Simulation summary

Formula  Symmetry  Theory  Volume of the unit cell [Å³]  Number of atoms in the cell  Volume per atom [Å³]
Sc2YN3  Immm  SevenNet-0 (machine-learned potential)  151.7  12  12.65